* NbNaCs2Se4 [I-42m]: PBEsol static dielectric constant 8.4
* Au3TaTe4 [P-43m]: r2SCAN and r2SCAN+rVV10 static dielectric constant 10.6
* InScMgS4 [Imma]: PBEsol (remark: doubtful) static dielectric constant 15.1
* Nb2Mn4O9 [P-3c1]: B3LYP static dielectric constant 20.3 [expt.: static permittivity 16 (ordered corundum-type, ceramic, at microwave frequencies)]
* GaAlCdSe2Te2 [C2]: PBEsol static dielectric constant 11.2
* MnSiON [Pca21]: r2SCAN+U and HSE06 static dielectric constant 10.9
* SnZn2Se4 [I-4]: r2SCAN and r2SCAN+rVV10 static dielectric constant 10.4
* Bi2MgSr2 [Cmc21]: r2SCAN and r2SCAN+rVV10 static dielectric constant 15.9